Simulation summary

## Sc₃TiCu₂ in P4mm
r²SCAN results
resistivity–mean free path product along the worst axis: 55.4 ×10⁻¹⁶ Ω m²
current spin polarisation P: -25 %